Calculated properties

## RbCu2TaSe4 in Ama2
r²SCAN+rVV10 and r²SCAN results
strongest Raman line: 253 cm-1
strongest Raman line percent of area: 36
strongest Raman line efficiency: 1400 ×10⁻⁹ per cm per sr
total Raman efficiency: 3800 ×10⁻⁹ per cm per sr
mean electronic permittivity: 5.45

## Y<sub>3</sub>MgAl in No. 63
DFT-r2SCAN results
states at the Fermi level per eV per atom of its element (Y 4d): 0.79
states at the Fermi level per eV per atom of its element (Al 3p): 0.18

## Mo2TeSe3 in P-6m2, at 600 K
r²SCAN+rVV10 results
lattice thermal conductivity: 13 W/(m K)
isotopically pure lattice thermal conductivity: 14 W/(m K)
lattice thermal conductivity in 100 nm grains: 7.9 W/(m K)
lattice thermal diffusivity: 7.0 mm²/s
isochoric heat capacity: 1.86 MJ/(m³ K)
heat capacity weighted anharmonic linewidth percent of frequency: 0.78

## OsSbAs in No. 31
DFT-r2SCAN results
mean electron effective mass: 0.75 m_e

## Gd3Cu4Sn4 in Immm
DFT-r2SCAN results
elastic constant (C44): 47.3 GPa
elastic constant (C55): 51.9 GPa
elastic constant (C66): 64.2 GPa

## 6H-BaTcO<sub>3</sub>
DFT-r2SCAN results
shear modulus: 74 GPa
Young's modulus: 189 GPa

## NiCuSb2 in P-3m1, (10-10) surface, ending in Sb over NiCu
DFT-r2SCAN results
work function: 4.59 eV

## C<sub>18</sub>H<sub>12</sub>F<sub>4</sub> in No. 2, +2% uniaxial strain along [010]
rVV10 results
energy relative to the unstrained cell: -0.165 meV/atom
uniaxial stress, positive in tension: -0.050 GPa

## C<sub>5</sub>H<sub>4</sub>ClIN<sub>4</sub>O in No. 14
r²SCAN+rVV10 results
nearest neighbours (H–O): 0.97 Å
nearest neighbours (H–N): 1.04 Å
nearest neighbours (C–H): 1.08 Å
nearest neighbours (C–N): 1.32 Å
nearest neighbours (C–Cl): 1.72 Å
nearest neighbours (C–I): 2.11 Å

## Co<sub>3</sub>GaC in No. 221, substitutional Ge on the Ga site (Ge<sub>Ga</sub>), 1 in 7
TM results
density of states within about 0.4 eV of the Fermi level: 0.786 states/eV per atom

## Hf<sub>4</sub>Co<sub>3</sub>Al<sub>16</sub> in No. 123
DFT-r2SCAN results
states at the Fermi level per eV per atom of its element (Hf 5d): 0.65
states at the Fermi level per eV per atom of its element (Co 3d): 0.57
states at the Fermi level per eV per atom of its element (Al 3p): 0.13

## OsBrCl3 in P21/c
r²SCAN+rVV10 results
volume: 25.1 Å³/atom

## FrK<sub>2</sub>CrO<sub>4</sub> in No. 121
r²SCAN+U results
magnetisation: 0.072 T

## Cu3Fe2(SeO3)6 in P21/c
r²SCAN+U results
nearest neighbours (Se–O): 1.69 Å
nearest neighbours (Cu–O): 1.94 Å
nearest neighbours (Fe–O): 1.96 Å

## NbFeB<sub>2</sub> in No. 62
PBEsol+DMFT at 600 K with a fixed double counting results
magnetic ions' share of the states at the poorer edge of the gap by DMFT, taken as 0 if there is no gap or a wide band sets it: 0.00 %

## HfZr<sub>2</sub>Ru<sub>4</sub>Ge<sub>2</sub>Si<sub>2</sub> in No. 71
DFT-r2SCAN results
density: 9.159 g/cm³
mean distance to the nearest neighbour: 2.535 Å
lattice constant a: 3.849 Å
lattice constant b: 6.872 Å
lattice constant c: 13.25 Å
mean distance from the Ru site to its 10 nearest neighbours: 2.699 Å

## Tl<sub>2</sub>PdF<sub>4</sub> in No. 12
DFT-r2SCAN results
field gradient Vzz (Tl): -3.03 ×10²¹ V/m²
field gradient's asymmetry (Tl): 0.04
field gradient Vzz (F): 13.7 ×10²¹ V/m²
field gradient's asymmetry (F): 0.05

## InTaO<sub>4</sub>(010) on a CuInSe<sub>2</sub>(101) substrate
r²SCAN+rVV10 with HSE06 band edges results
valence offset (film less substrate): -2.61 eV
conduction offset (film less substrate): 2.00 eV

## RbNiRuBr<sub>6</sub> in No. 149
r²SCAN+U+rVV10 results
formation energy: -0.81 eV/atom

## LaInS<sub>3</sub> in No. 62
DFT-r2SCAN results
electron Frohlich coupling: 1.30
electron polaron binding: 45 meV
electron polaron mass: 0.73 m_e
hole Frohlich coupling: 2.06
hole polaron binding: 72 meV

## BiAlO<sub>3</sub> in No. 26
DFT-r2SCAN results
mean phonon frequency (Bi): 105 cm-1
mean phonon frequency (Al): 416 cm-1
mean phonon frequency (O): 438 cm-1

## strontium bromate in No. 9
r²SCAN shifted to the HSE06 gap results
refractive index at long wavelengths: 1.78
electronic permittivity: 3.16
refractive index at 589 nm: 1.81
birefringence at long wavelengths: 0.089
birefringence at 589 nm: 0.095
Abbe number: 40

## Hf2Zr2VS10 in P3m1, Br substituting for S (site 2 of 10), 1 in 30
HSE06+D3(BJ) results
remark: doubtful: the moment doesn't fit the electron count, so bands are partly filled on this k-mesh
calculated gap between filled and empty levels: 0.000 eV
net spin moment of the cell: 2.5 μB
largest spin moment on one atom: 1.485 μB

## Mo–W metallic glass (57 at.% Mo and 43 at.% W)
DFT-r2SCAN results
remark: a learned potential made the glass; some cells are partly ordered; this method failed its lab check
total thermal conductivity (600 K): 13.8 W/(m K)

## KAsO3 in P212121, (010) surface, ending in O over O
DFT-r2SCAN results
outer atoms move out from slab middle (O): -0.31 Å

## AgInSnSe<sub>4</sub> in No. 82
M06-HF results
calculated band gap: 6.53 eV
experiment: AgInSnSe4 (tetragonal): band gap = 0.94 eV

## eta-carbide Mo<sub>4</sub>Ni<sub>2</sub>C
DFT-r2SCAN results
shear modulus: 133 GPa
Young's modulus: 346 GPa
Poisson ratio: 0.30
density: 9.61 g/cm³
hydrostatic bulk modulus: 289 GPa
universal anisotropy index: 0.02

## ordered GaSbSe<sub>0.5</sub>S<sub>0.5</sub>Te<sub>2</sub> in No. 10
r²SCAN+D3(BJ) results
remark: without LO-TO splitting
highest zone-center phonon frequency: 221 cm-1

## In2AlP3 in C2/m
DFT-r2SCAN results
reflectance at 589 nm: 49.01 %
refractive index at 589 nm: 3.955
extinction coefficient at 589 nm: 2.544
refractive index at 193 nm: 1.093
extinction coefficient at 193 nm: 2.463

## Ca<sub>2</sub>B<sub>8</sub>O<sub>13</sub>(OH)<sub>2</sub> in No. 2
r²SCAN + spin-orbit coupling results
valence spin splitting: 0.00 meV
valence spin splitting coefficient α: 0.00 eV Å
conduction spin splitting: 0.00 meV
conduction spin splitting coefficient α: 0.00 eV Å

## Ti2Ni2Ir2GaAl in P-4m2
DFT-r2SCAN results
shear modulus: 82.1 GPa
Young's modulus: 218 GPa
Poisson ratio: 0.33
density: 10.7 g/cm³
hydrostatic bulk modulus: 213 GPa
universal anisotropy index: 1.2

## VFeZn in No. 156
DFT-r2SCAN results
formation energy: -0.03 eV/atom